When In<sub>3</sub>GaAs<sub>3</sub>Sb (Pm) is calculated with r²SCAN, the density is 5.510 g/cm³, the mean distance to the nearest neighbour is 2.587 Å, the lattice constant a is 7.495 Å, the lattice constant b is 4.317 Å, the lattice constant c is 7.515 Å and the β of the conventional cell is 109.4 °.
When Fe<sub>3</sub>Ni<sub>2</sub>Pt<sub>6</sub>Sn<sub>2</sub> (I-43m) is calculated with r²SCAN, the density is 14.46 g/cm³, the energy above competing phases is 225 meV/atom, the cohesive energy is 5.09 eV/atom and the states at Fermi level is 0.42 per eV per atom.
When glassy Si<sub>21.7</sub>La<sub>9.9</sub>Sr<sub>7.9</sub>O<sub>49</sub>N<sub>11.5</sub> is calculated with a learned potential, the density is 4.114 g/cm³, the number density is 68.389 atoms/nm³ and the mean coordination of the cations is 5.416.
We ran r²SCAN on Fe5Si (P63/mmc) and found that its density is 7.13 g/cm³, its cohesive energy is 4.74 eV/atom and its states at Fermi level is 0.397 per eV per atom.